r2SCAN predicts that scandium(III) telluride (Sc2Te3) (C2/c) has a density of 5.165 g/cm³, a mean nearest-neighbour distance of 2.903 Å, a unit cell dimension a of 7.259 Å, a b-axis length of 12.44 Å, a cell parameter along the c axis of 7.143 Å and a β (conventional cell) of 109.6 degrees. In the lab, Sc2Te3 (phase not stated) shows a density of 5.29 g/cm³.
r2SCAN predicts that Ca6MgO7 (R-3) has a density of 3.39 g/cm³, a signed distance to the hull of all other phases (positive above) of 49 meV/atom and an E_coh of 5.57 eV/atom.
r2SCAN predicts that orthorhombic bismuth tantalate has a density of 9.06 g/cm³, a signed distance to the hull of all other phases (positive above) of -32 meV/atom and an E_coh of 6.03 eV/atom. Experiment gives BiTaO4 (phase not stated) a density of 9.149 g/cm³ (from XRD lattice parameters).
r2SCAN+D3(BJ) gives In5GaSe6 (Cm) a density of 5.403 g/cm³, a mean nearest-neighbour distance of 2.598 Å, a unit cell dimension a of 17.35 Å, a b-axis length of 3.963 Å, a cell parameter along the c axis of 10.16 Å and a β (conventional cell) of 100.4 degrees.
r2SCAN+rVV10 gives CuAlSn2O6 (P42/mnm) a density of 6.38 g/cm³, a signed distance to the hull of all other phases (positive above) of 295 meV/atom, an E_coh of 5.00 eV/atom and a N(EF) of 0.10 per eV per atom.
r2SCAN predicts that LaCu2O4 (C2/m) has a density of 5.88 g/cm³, a signed distance to the hull of all other phases (positive above) of 43 meV/atom and an E_coh of 5.11 eV/atom.
r2SCAN gives NaLa12Sn2VO24 (R-3) a density of 5.83 g/cm³, a signed distance to the hull of all other phases (positive above) of 79 meV/atom and an E_coh of 6.45 eV/atom.
r2SCAN+rVV10 predicts that Cs2MoI6 (Fm-3m) has a density of 5.03 g/cm³, a signed distance to the hull of all other phases (positive above) of 8 meV/atom, an E_coh of 2.78 eV/atom and a N(EF) of 0.73 per eV per atom.
r2SCAN predicts that Cu4AuZn (C2/m) has a density of 11.13 g/cm³, a signed distance to the hull of all other phases (positive above) of 11 meV/atom, an E_coh of 3.47 eV/atom and a N(EF) of 0.27 per eV per atom.
r2SCAN gives amorphous Ni–W alloy (70 at.% Ni and 30 at.% W) (remark: a learned potential made the glass) a density of 13.133 g/cm³ and a per-atom formation energy of 0.134 eV/atom.
r2SCAN+rVV10 predicts that Ba2BiSbTe5 (Cmc21) has a density of 6.13 g/cm³.
r2SCAN+rVV10 predicts that a-Al0.62Ca0.38O1.31 (remark: a learned potential made the glass) has a density of 2.948 g/cm³, a modulus of elasticity in tension of 97.143 GPa, an avg. CN of cations of 4.881, a mean bond length of 2.066 Å and a per-atom formation energy of -3.275 eV/atom.
r2SCAN predicts that Ir3Si2 (P-3m1) has a density of 14.89 g/cm³, a signed distance to the hull of all other phases (positive above) of -66 meV/atom, an E_coh of 6.82 eV/atom and a N(EF) of 0.20 per eV per atom. Experiment gives Ir3Si2 (hexagonal, P63/mmc) a density of 15.22 g/cm³.
PBEsol gives Ba4Cu8TeSe7 (Pm) a density of 6.769 g/cm³, a mean nearest-neighbour distance of 2.589 Å, a unit cell dimension a of 9.467 Å, a b-axis length of 4.183 Å, a cell parameter along the c axis of 10.77 Å and a β (conventional cell) of 90.20 degrees.
r2SCAN gives Zr5Hg3 (I4/mcm) a density of 9.97 g/cm³, a signed distance to the hull of all other phases (positive above) of 24 meV/atom, an E_coh of 3.94 eV/atom and a N(EF) of 0.58 per eV per atom.
r2SCAN gives NbNiRhIn (F-43m) (remark: elastically unstable) a density of 9.89 g/cm³.
r2SCAN+rVV10 gives Ag (Pmmm) a density of 10.37 g/cm³, a signed distance to the hull of all other phases (positive above) of 53 meV/atom, an E_coh of 3.12 eV/atom and a N(EF) of 0.26 per eV per atom. As measured, Ag (Fm-3m) has a density of 10.49 g/cm³ (at STP) and a cohesive energy of 3 eV per atom (sublimation energy).
r2SCAN gives Ni2GaBi (P4/nmm) a density of 9.56 g/cm³, a signed distance to the hull of all other phases (positive above) of 136 meV/atom, an E_coh of 3.72 eV/atom and a N(EF) of 0.49 per eV per atom.
r2SCAN gives Ca3Ga3As4 (P21/m) a density of 4.39 g/cm³, a signed distance to the hull of all other phases (positive above) of 18 meV/atom and an E_coh of 3.56 eV/atom.
r2SCAN gives Cu9Sb3BTe12 (R3) a density of 6.09 g/cm³, a signed distance to the hull of all other phases (positive above) of 37 meV/atom, an E_coh of 3.10 eV/atom and a N(EF) of 0.35 per eV per atom.
r2SCAN gives Sr4MnRe3Si4 (I-42m) (remark: not the ground state) a density of 6.011 g/cm³, a mean nearest-neighbour distance of 2.692 Å, a unit cell dimension a of 5.681 Å, a cell parameter along the c axis of 18.43 Å, an average bond length from Mn to its 4 closest atoms of 2.504 Å and an average bond length from Re to its 4 closest atoms of 2.461 Å.
r2SCAN predicts that YCoZn4 (P-6m2) has a density of 7.11 g/cm³, a signed distance to the hull of all other phases (positive above) of 49 meV/atom, an E_coh of 2.71 eV/atom and a N(EF) of 0.38 per eV per atom.
r2SCAN predicts that ScTa3N6 (Ia-3) has a density of 9.52 g/cm³, a signed distance to the hull of all other phases (positive above) of -1 meV/atom and an E_coh of 7.12 eV/atom.
r2SCAN gives Mg3B2N4 (P2/c) a density of 1.93 g/cm³, a signed distance to the hull of all other phases (positive above) of 40 meV/atom and an E_coh of 5.16 eV/atom.
r2SCAN+rVV10 gives K2Pb2Se3 (C2/c) a density of 5.25 g/cm³, a signed distance to the hull of all other phases (positive above) of 50 meV/atom and an E_coh of 3.24 eV/atom.
r2SCAN+rVV10 gives a-Ge0.21Te0.51Se0.28 (remark: a learned potential made the glass) a density of 5.01 g/cm³.
r2SCAN+rVV10 predicts that a-Sn0.76Ga0.24O1.88 (remark: a learned potential made the glass) has a density of 6.347 g/cm³, a modulus of elasticity in tension of 133.629 GPa, an avg. CN of cations of 5.652, a mean bond length of 2.035 Å and a per-atom formation energy of -1.791 eV/atom.
r2SCAN gives barite-type barium selenate a density of 4.90 g/cm³, a signed distance to the hull of all other phases (positive above) of -149 meV/atom and an E_coh of 4.53 eV/atom.
r2SCAN+rVV10 predicts that C8H24La2O20P4 (P-1) has a density of 2.50 g/cm³.
r2SCAN+rVV10 gives BeNiHfS4 (P3m1) a density of 5.07 g/cm³, a signed distance to the hull of all other phases (positive above) of 43 meV/atom, an E_coh of 5.20 eV/atom and a N(EF) of 0.12 per eV per atom.
PBEsol gives lutetium fluoride (LuF3) (Pm-3m) (uniaxially strained by -1.2% along [001]) a density of 5.014 g/cm³, a mean nearest-neighbour distance of 2.121 Å, a minimum first-shell distance around F of 2.108 Å, a largest F–ligand distance in the first coordination shell of 2.134 Å and an average strain perpendicular to the loading direction of 0.064 %. When unstrained LuF3 (orthorhombic, Pnma) is measured, the density is 8.3 g/cm³ (298 K).
r2SCAN gives Sc2OsZn (Fm-3m) a density of 8.35 g/cm³, a signed distance to the hull of all other phases (positive above) of 24 meV/atom, an E_coh of 4.86 eV/atom and a N(EF) of 0.45 per eV per atom.